Computed values

Within vdW-DF-cx, InCl3 (No. 12) is found to have a unit cell volume of 434.9 Å³, a number of formula units Z of 4 and a volume per atom of 27.18 Å³.

SrCoTeO2 (No. 123) was studied in PET-OMat-S (machine-learned potential), where its volume of the unit cell equals 93.88 Å³, its number of atoms in the cell equals 5 and its volume per atom equals 18.77 Å³.

Within DFT-PBEsol, PbSn4SeTe4 (No. 139) is found to have a conventional cell volume (20 atoms) of 609.3 Å³ and a volume per atom of 30.46 Å³.

Within DFT-r2SCAN, ZrF4 (No. 14) is found to have a cell volume of 240.2 Å³, a number of atoms in the cell of 20 and a volume per atom of 12.01 Å³.

MgZnGaPN4 (No. 7) was studied in DFT-PBEsol, where its unit cell volume (16 atoms) equals 172.5 Å³.

Within rVV10, AgCoCl3 (Cmc21) (remark: not the ground state) is found to have a volume of the conventional unit cell (Z = 4) of 478.7 Å³.

L12 TaIr3 was studied in DFT-PBE, where its unit cell volume equals 60.36 Å³ and its number of formula units Z equals 1.

Within DFT-HSE06, Ca6SnSiO2 (No. 51) is found to have a unit cell volume of 434.2 Å³ and a number of formula units Z of 2.

Pd3Ag6Au2 (No. 2) was studied in DFT-r2SCAN, where its cell volume V (Z = 1) equals 182.5 Å³.

Within PET-OMat-S (machine-learned potential), BeGeN2 (I-42d) is found to have a cell volume of 150.7 Å³, a number of atoms in the cell of 16 and a volume per atom of 9.417 Å³.

Within PET-MAD-S 1.6 (machine-learned potential), Cd6S5Te (No. 5) is found to have a conventional cell volume of 643.1 Å³ and a number of formula units Z of 2.

Within DFT-PBEsol, ScPtPdIn (No. 216) is found to have a unit-cell volume of 273.5 Å³ and a number of formula units Z of 4.

Ag13Zn3 (No. 38) was studied in DFT-r2SCAN, where its unit cell volume equals 533.8 Å³ and its number of formula units Z equals 2.

Within DFT-r2SCAN, Ti4Rh5In (No. 123) is found to have a cell volume (10 atoms) of 151.3 Å³.

Pb2SnIF5 (P4mm) was studied in optB86b-vdW, where its volume of the unit cell (9 atoms) equals 173.6 Å³.

anatase-type ZrO2 was studied in rigid-ion Morse (force field), where its volume of the unit cell equals 171.0 Å³ and its number of atoms in the cell equals 12.

HgZn3STe3 (R3m) was studied in MACE-MPA-0 (machine-learned potential), where its unit cell volume (hexagonal axes) equals 698.3 Å³, its number of atoms in the cell equals 24 and its volume per atom equals 29.10 Å³.

hexagonal ZnS was studied in Stillinger-Weber (force field), where its unit cell volume (Z = 2) equals 78.96 Å³ and its volume per atom equals 19.74 Å³.

Within DFT-HSE06, Ag3ScIn2Se6 (No. 12) is found to have a cell volume of 663.7 Å³ and a number of atoms in the cell of 24.

InScO3 (No. 194) was studied in DFT-PBE, where its unit-cell volume equals 131.3 Å³, its number of formula units Z equals 2 and its volume per atom equals 13.13 Å³.

MoMn2Ga (No. 123) was studied in SevenNet-0 (machine-learned potential), where its volume of the conventional unit cell (4 atoms) equals 55.09 Å³ and its volume per atom equals 13.77 Å³.

BaIn2O4 (No. 14) was studied in RPBE, where its volume of the conventional unit cell (56 atoms) equals 887.6 Å³ and its volume per atom equals 15.85 Å³.

In2NAs (No. 115) was studied in DFT-r2SCAN, where its unit cell volume (Z = 1) equals 85.41 Å³ and its volume per atom equals 21.35 Å³.

CaCdGe (P4/nmm) was studied in DFT-r2SCAN, where its cell volume V equals 142.3 Å³, its number of formula units Z equals 2 and its volume per atom equals 23.72 Å³.

VHf2NbO8 (I-4) was studied in PET-OMat-S (machine-learned potential), where its conventional cell volume (24 atoms) equals 264.3 Å³ and its volume per atom equals 11.01 Å³.

Within DFT-HSE06, GaSbO4 (P-421m) is found to have a unit cell volume of 128.8 Å³, a number of atoms in the cell of 12 and a volume per atom of 10.73 Å³.

Within DFT-r2SCAN, Ge4S5TeSe2 (No. 8) is found to have a conventional cell volume of 520.3 Å³, a number of formula units Z of 2 and a volume per atom of 21.68 Å³.

IrAs (P63/mmc) was studied in DFT-PBE, where its volume of the conventional unit cell equals 67.64 Å³ and its number of formula units Z equals 2.

Within DFT-r2SCAN, In2Ga3As3Sb2 (Cm) is found to have a unit cell volume of 546.8 Å³ and a number of atoms in the cell of 20.

SrSeO4 (Cmcm) was studied in DFT-HSE06, where its cell volume equals 385.0 Å³ and its number of atoms in the cell equals 24.

Within DFT-PBEsol, BaWS4 (No. 141) is found to have a unit cell volume (Z = 4) of 746.0 Å³.

LaIn2 (No. 74) was studied in DFT-r2SCAN, where its cell volume V (Z = 4) equals 341.7 Å³.